Simulation summary

SnGe2Si5 in P3m1 | MS1 | density of states within about 0.2 eV of the Fermi level 0.086 states/eV per atom
NbV₃Mo₂Si₂ in Pmm2, uniaxial [010] strain of +0.5% | r²SCAN | volume 14.1 Å³/atom
Nb₂VSi₂ in P4/mbm | HSE06 (remark: doubtful: it includes the strain energy of another functional's geometry) | formation energy -0.73 eV/atom
C₁₃H₁₀ClI₂N in C2/c | r2SCAN+rVV10 shifted to the HSE06 gap | refractive index at long wavelengths 2.19 | electronic permittivity 4.82 | refractive index at 589 nm 2.53 | birefringence at long wavelengths 0.810 | birefringence at 589 nm 1.289 | onset of direct absorption at 1 per μm 2.57 eV
melt-quenched amorphous Hf₀.₅₆Sc₀.₄₄O₁.₇₈ | r2SCAN+rVV10 (remark: a learned potential made the glass; this method failed its lab check; its conductivities tend to be low) | Allen-Feldman thermal conductivity at 300 K 0.914 W/(m K) | thermal diffusivity at 300 K 0.354 mm²/s
MnCr₂GeSe₆ in R3 | HSE06 | calculated least direct gap 0.93 eV
LiCuZn₄Al₂O₈ in Pm | HSE06 | calculated band gap 1.82 eV
Ti₂RuB₂ in P4/mbm | GGA-PBEsol | calculated band gap 0.00 eV
Nb₅Mo₃ in Pmm2 | PET-OMat-S (machine-learned potential) | formation energy -0.06 eV/atom
CsNpBr₆ in R-3m | HSE06 | calculated band gap 1.49 eV
HfMn in Pm-3m | r²SCAN | bulk modulus 68 GPa
BeOsGe in I4mm | PET-OMat-S (machine-learned potential) | bulk modulus 210 GPa
Mg4CdSe5 in R3m | HSE06 | calculated least direct gap 2.64 eV | density 3.73 g/cm³ | energy above competing phases 6 meV/atom
Pt₃PdCo₄ in P4mm | PET-OMat-S (machine-learned potential) (remark: without LO-TO splitting) | highest zone-center phonon frequency 248 cm-1
PtSBr₂ in P2₁/m, (100) in-plane biaxial strain of -2% | rVV10 | lowest optical phonon at the zone centre (negative if imaginary) 36.29 cm⁻¹
MgNbZnIn in Pmmm | r²SCAN | plasma frequency 4.14 eV | rms Fermi velocity 6.23 ×10⁵ m/s | resistivity times mean free path 20.4 ×10⁻¹⁶ Ω m² | lowest plasma frequency 4.00 eV | highest plasma frequency 4.39 eV | resistivity times mean free path along best axis 19.0 ×10⁻¹⁶ Ω m²
ZrV₂B₄ in Immm | r²SCAN | mean interband ε2 from 800 to 2500 nm 42
Li₃Cd₈ in R-3m | r2SCAN+rVV10, from the optical spectrum | plasma energy of the free electrons 7.12 eV
Tl₂TeBr₆ in P4/mnc | BLYP (remark: it relaxed far from the starting structure) | formation energy -0.65 eV/atom
RbBr₂F₁₁ in I4/mcm | r²SCAN | calculated least direct gap 3.54 eV
WMo(110) in Cmmm | r²SCAN | surface energy 3.44 J/m2
InAl₄P₄Sb in R3m, uniaxial [11-20] strain of +1.5% | PET-OMat-S (machine-learned potential) | volume 23.7 Å³/atom
Gd₂Ti₄O₁₁ in C2/c | r2SCAN and HSE06 | strongest infrared line 250 cm-1 | strongest infrared line's intensity 2226 km/mol | total infrared intensity 22790 km/mol | highest polar longitudinal frequency 855 cm-1
ScPd₃Ga in Cmcm | r²SCAN | formation energy -0.79 eV/atom
VTeF in P4₂/mmc | r2SCAN+rVV10 | largest atomic moment 1.65 μB | magnetisation 0.39 T | size of the spin polarisation at Fermi level 100 % | lead of parallel spins over the best other order 35 meV per magnetic atom
Zr3In in Cmcm, (010) surface | r²SCAN | surface energy 1.11 J/m2
Ba₂Ca₂Sb₂F in I4/mmm | r2SCAN+rVV10 | shear modulus 25.3 GPa | Young's modulus 62.6 GPa | Poisson ratio 0.24 | density 4.78 g/cm³ | hydrostatic bulk modulus 39.7 GPa | universal anisotropy index 0.23
UOAt in P4/nmm | r2SCAN+rVV10 | nearest neighbours (U–O) 2.37 Å | nearest neighbours (U–At) 3.47 Å
Fe2VSi in Fm-3m | r²SCAN | mean linear thermal expansion (100 K) 3.4 ppm/K | mean linear thermal expansion (200 K) 7.2 ppm/K | mean linear thermal expansion (300 K) 8.5 ppm/K | mean linear thermal expansion (400 K) 9.0 ppm/K | mean linear thermal expansion (500 K) 9.3 ppm/K | mean linear thermal expansion (700 K) 9.5 ppm/K
Ca₅MnBr₁₂ in C2/m | r2SCAN+U+rVV10 | Curie Weiss temperature -0.23 K
Rb₂NpSbTe₄ in P2/m | r2SCAN+rVV10 | energy above hull 10 meV/atom | cohesive energy 3.43 eV/atom | density 5.69 g/cm³ | formation energy with spin-orbit coupling -0.976 eV/atom
MgSiP2O8 in C2/m | r²SCAN | lowest optical phonon at the zone centre (negative if imaginary) 151.8 cm⁻¹ | mean lattice thermal conductivity at 300 K 10.61 W/(m K) | mean lattice thermal conductivity at 300 K with a single isotope of each element 10.69 W/(m K)